Computed values

AlAsO4 [P3121] / r2SCAN, of the electrons alone, at long wavelengths / RI 1.602 / optical anisotropy Δn 0.014; vs measured: refractive index = 1.596 (trigonal, at 589.6 nm)
B2 Ca2 K1 Na1 O6 [P-6, #174] / r2SCAN, of the electrons alone, at long wavelengths / RI 1.641 / optical anisotropy Δn 0.050
Ca1 Ge1 Te2 [R-3m, #166] / r2SCAN, of the electrons alone, at long wavelengths / RI 3.450 / optical anisotropy Δn 0.471
Cs1 O6 Te1 V1 [C2, #5] / HSE06, of the electrons alone, at long wavelengths / RI 2.043 / optical anisotropy Δn 0.097
Fe1 S1 Zr1 [F-43m, #216] / r2SCAN, of the electrons alone / RI 4.404 / optical anisotropy Δn 0.000
O2 Sr1 Tl2 [P-3m1, #164] / r2SCAN, of the electrons alone, at long wavelengths / RI 2.470 / optical anisotropy Δn 0.193
potassium hexafluorohafnate [C2/c, #15] / r2SCAN, of the electrons alone / RI 1.489 / optical anisotropy Δn 0.028; vs measured: refractive index = 1.461 (monoclinic, single crystal, greatest principal value)
Ag2 Cl5 K1 Na2 [I4/mmm, #139] / r2SCAN, of the electrons alone / RI 1.771 / optical anisotropy Δn 0.022
BaSiN2 [I-42d] / r2SCAN, of the electrons alone, at long wavelengths / RI 2.367 / optical anisotropy Δn 0.090
F5 Li1 Tl4 [I4/m, #87] / r2SCAN, of the electrons alone, at long wavelengths / RI 2.036 / optical anisotropy Δn 0.052
C4 Hg1 N4 Pb1 S4 [I222, #23] / r2SCAN, of the electrons alone, at long wavelengths / RI 2.025 / optical anisotropy Δn 0.499
K1 O9 Ta1 W2 [Cm, #8] / r2SCAN, of the electrons alone, at long wavelengths / RI 2.127 / optical anisotropy Δn 0.097
Cs1 K1 Mo2 S6 [P1, #1] / r2SCAN, of the electrons alone / RI 2.341 / optical anisotropy Δn 0.921
N2 Nd2 S2 Ti1 [I4/mmm, #139] / r2SCAN, of the electrons alone, at long wavelengths / RI 3.226 / optical anisotropy Δn 0.426
Ca1 Ga1 Mg2 N3 [Imm2, #44] / r2SCAN, of the electrons alone, at long wavelengths / RI 2.274 / optical anisotropy Δn 0.097
thortveitite-type yttrium disilicate / r2SCAN, of the electrons alone, at long wavelengths / RI 1.748 / optical anisotropy Δn 0.063; vs measured: Y2Si2O7 (phase not stated): refractive index = 1.744 (at 589 nm, greatest principal value)